At the r2SCAN level, Ca5AuIn4 [P4/mmm] shows an ε1 at 633 nm of -8.5 and an imaginary part of the relative permittivity at 633 nm of 9.3.
According to r2SCAN + spin-orbit coupling, holes in Bi3InS6 [Cmc21] (remark: The undoped crystal's own electrons and holes change the coefficient by 10 μV/K or more up to 10¹⁸ per cm³ at 900 K, and the second set's often at heavier doping and lower temperature too. Those values hang on the gap, and on giving electrons and holes the same relaxation time. r2SCAN usually makes a gap too narrow. HSE06 gives these bands a gap of 1.46 eV) has a S (300 K, doping 1e+18 cm⁻³) of 717 μV K⁻¹, a S (300 K, doping 1e+19 cm⁻³) of 518 μV K⁻¹, a S (300 K, doping 1e+20 cm⁻³) of 320 μV K⁻¹ and a S (300 K, doping 1e+21 cm⁻³) of 119 μV K⁻¹.
According to r2SCAN+rVV10, TaB(001) on top of Ca2PI(0001) has a shortest film–substrate distance of 2.83 Å and an interface dipole potential step ΔV of 0.234 eV.
At the PBEsol level, ordered Cd1.5Zn0.5SnO3 [C2] shows a volume of 16.8 Å³ per atom.